compound & symmetry & theory & remark & hole mass (harmonic mean over directions) [m_e] \\
\hline
rhombohedral ZnHfO$_{3}$ & R$\bar{3}$ & r²SCAN & doubtful & 1.621 \\